Calculated properties

When SiBiP (Cc) is calculated with r²SCAN+rVV10, the elastic stiffness C11 is 44.1 GPa, the elastic stiffness C12 is 8.7 GPa, the elastic stiffness C13 is 25.4 GPa, the elastic stiffness C22 is 147 GPa, the elastic stiffness C23 is 39.5 GPa and the elastic stiffness C33 is 105 GPa.
We ran r²SCAN+rVV10 on C10H14B2Cl4MnN2O4 (#2) and found that its number of 3p electrons per chlorine atom in filled states is 5.7 and its centroid of the occupied Cl 3p PDOS (E_VBM = 0) is -2.47 eV.